| Compound | Symmetry | Functional | Remark | Result |
|---|---|---|---|---|
| Cu4Mg3WO8 | R-3m | hybrid DFT (HSE06) | - | cell volume V (hexagonal axes) 564.0 Å³; number of atoms in the cell 48 |
| Hf4PdCu | Cmmm | DFT (r2SCAN) | - | cell volume V (Z = 2) 227.6 Å³ |
| SrMgAlNbO6 | F-43m | hybrid DFT (HSE06) | - | cell volume V 449.5 Å³; number of atoms in the cell 40; volume per atom 11.24 Å³ |
| W3TeSe4S | Cm | r²SCAN+rVV10 | - | cell volume V 382.9 Å³; number of formula units Z 2 |
| K2RhO2F | P-3m1 | DFT (r2SCAN) | - | cell volume V (6 atoms) 83.66 Å³; volume per atom 13.94 Å³ |
| α-Ta | - | DFT (r2SCAN) | - | cell volume V 36.10 Å³; number of atoms in the cell 2 |
| CaSnAs2 | I-42d | DFT (r2SCAN) | - | cell volume V (Z = 4) 477.1 Å³; volume per atom 29.82 Å³ |
| CuAuAgIn2Sn | Pmm2 | DFT-PBEsol | - | cell volume V (Z = 1) 126.8 Å³ |
| Cu5Al9TiS20 | C2/m | DFT (r2SCAN) | - | cell volume V (Z = 4) 2436 Å³ |
| Na3Ba2USe6 | C2/m | r²SCAN+rVV10 | - | cell volume V 706.1 Å³; number of formula units Z 2 |
| CaAgGaSe2S | P1 | PET-OMat-S (machine-learned potential) | - | cell volume V (Z = 2) 302.1 Å³ |
| Y2GeAs3 | P-3m1 | DFT (r2SCAN) | - | cell volume V (Z = 1) 140.6 Å³; volume per atom 23.44 Å³ |
| Na2CuMnF6 | P21/c | r²SCAN+U | - | cell volume V 240.4 Å³; number of atoms in the cell 20 |
| Ni7Pd9 | I4/mmm | DFT (r2SCAN) | - | cell volume V 423.1 Å³; number of formula units Z 2 |
| YGa3 | Pm-3m | DFT-PBE | - | cell volume V (Z = 1) 78.86 Å³; volume per atom 19.72 Å³ |
| La3NiIr2Zn3 | P-62m | MS-B86bl | - | cell volume V (9 atoms) 182.5 Å³ |
| Cd2TiO4 | Fd-3m | DFT (r2SCAN) | - | cell volume V (56 atoms) 726.9 Å³; volume per atom 12.98 Å³ |
| W3TeO12 | Pmmm | DFT-PBE | - | cell volume V (16 atoms) 224.1 Å³ |
| spinel MnCr2S4 | Fd-3m | r²SCAN+rVV10 | - | cell volume V 1020 Å³; number of atoms in the cell 56 |
| VO | P-6m2 | r²SCAN+U | - | cell volume V 19.66 Å³; number of atoms in the cell 2 |
| SrLa7GaAl7O24 | R3 | DFT (r2SCAN) | - | cell volume V (hexagonal axes) 1321 Å³; number of atoms in the cell 120; volume per atom 11.01 Å³ |
| BaAg2HfSe4 | I222 | PET-MAD-S 1.6 (machine-learned potential) | - | cell volume V 450.7 Å³; number of atoms in the cell 16 |
| Ga2Al2Te3S3 | Cm | vdW-DF-C09 | - | cell volume V 482.3 Å³; number of formula units Z 2 |
| MnPt3Ga2 | P-3m1 | r²SCAN+rVV10 | not the ground state | cell volume V (Z = 1) 88.80 Å³; volume per atom 14.80 Å³ |
| ScMoO4 | P2/c | r²SCAN+U | - | cell volume V 135.1 Å³; number of formula units Z 2 |
| ordered PbZr0.5Ti0.5O3 | Pmm2 | DFT (LDA) | - | cell volume V (10 atoms) 131.7 Å³ |
| WFe2B3 | Cmcm | DFT-PBE | - | cell volume V (24 atoms) 212.2 Å³; volume per atom 8.841 Å³ |
| ThOTe | P4/nmm | hybrid DFT (HSE06) | - | cell volume V 146.6 Å³; number of atoms in the cell 6 |
| AgTe2 | Pnnm | DFT (r2SCAN) | - | cell volume V 176.7 Å³; number of atoms in the cell 6; volume per atom 29.45 Å³ |
| Pb4Hf2Sb2O13 | Imm2 | DFT (r2SCAN) | - | cell volume V (42 atoms) 605.6 Å³; volume per atom 14.42 Å³ |
| In2Al8P5SbAs4 | Cm | DFT (r2SCAN) | - | cell volume V 926.3 Å³; number of formula units Z 2 |
| AuBe | R-3m | DFT (LDA) | - | cell volume V (hexagonal axes) 76.88 Å³; number of formula units Z 3; volume per atom 12.81 Å³ |